First-principles data

[r²SCAN+rVV10] AmI2Se2 in P-1: computed band-gap energy = 0.00 eV
[r2SCAN] CoFe2NRh in P4/mmm: enthalpy of formation = -0.11 eV atom⁻¹
[r2SCAN] Nd2AlO3N in I4mm: bulk modulus B_0 = 191 GPa
[r2SCAN] BaFeSn in Pmma (remark: the magnetic order is undecided): max. atomic moment = 3.04 μ_B, saturation magnetisation μ_0M_s = 0.35 T, Fermi-level spin polarization magnitude = 38 %, energy change from FM to the most stable non-FM ordering = 0.0 meV per magnetic atom